| Compound | Space group | Case | Theory | Remark | Result |
|---|---|---|---|---|---|
| Ca2MnRh4P3 (calcium manganese rhodium phosphide) | P-4m2, tetragonal | - | r2SCAN + spin-orbit coupling | - | magnetocrystalline anisotropy energy per unit volume 0.56 MJ/m³; magnetocrystalline anisotropy energy 0.56 meV per magnetic atom |
| rock-salt yttrium monoantimonide | - | 121Sb Mössbauer resonance | r2SCAN+rVV10 | - | chemical isomer shift of antimony with respect to InSb 1.48 mm/s; quadrupole coupling eQV_zz at the Sb site 0.00 mm/s |
| Ba2RhGe (barium rhodium germanide) | R3m, rhombohedral | - | PBEsol+DMFT at 600 K with a fixed double counting | - | minimum of the magnetic-ion character at the VBM and at the CBM (DMFT, 0 if gapless or if the gap is set by a wide band) 0.00 % |
| Mo6HfErRb5O24 | R-3c, rhombohedral | - | r2SCAN shifted to the HSE06 gap | - | static refractive index n(0) 1.85; electronic dielectric constant 3.43; refractive index at 589 nm 1.89; zero-frequency electronic birefringence Δn(0) 0.035; refractive-index anisotropy at 589 nm 0.038; Abbe number 32 |
| intermetallic Ti4WMn5 | P4/mmm, tetragonal | - | PET-OMat-S (machine-learned potential) | - | atomic volume 13.3 Å³/atom |
| CaEuFe4Si4 (calcium europium iron silicide) | Cmmm, orthorhombic | biaxial ε∥ = -1%, (010) plane | MACE-MPA-0 (machine-learned potential) | - | atomic volume 15.5 Å³/atom |
| Na2SrHgBr6 | R3 | - | r2SCAN+rVV10 | - | energy above the hull (EAH) 56 meV atom⁻¹; cohesive energy 2.94 eV per atom; crystallographic density Dx 4.38 g/cc; ΔEf with SOC -1.548 eV per atom |
| Sc4Ir7Ge6 (scandium iridium germanide) | Im-3m, cubic | - | DFT (r2SCAN) | - | E_form -0.93 eV per atom |
| K2PoCl8 | C2/m | - | r2SCAN+rVV10 shifted to the HSE06 gap | - | refractive index along the b axis at 589 nm 1.78; index of refraction at 23° to the a-axis for a wavelength of 589 nm 1.79; refractive index at 589 nm at 49° to the c axis 2.07 |
| Ag5Au2SnSb | Imm2 | - | DFT (r2SCAN) | doubtful: it relaxed to a cell whose proportions differ from the given one's by over 8% | atomic volume 20.7 Å³/atom |
| CaMnZnH6 | P63/mmc | - | hybrid DFT (HSE06) | - | computed Eg^dir 1.76 eV |
| intermetallic CaLaAu2Zn2 | P-3m1, trigonal | - | DFT (r2SCAN) | - | per-atom electron population of the occupied La(5d) states 2.5; La 5d-band center vs. EF (occupied states) -2.35 eV; per-atom electron population of the occupied La(4f) states 0.2; La 4f-band center vs. EF (occupied states) -1.97 eV; per-atom electron population of the occupied Au(5d) states 9.7; Au 5d-band center vs. EF (occupied states) -4.89 eV |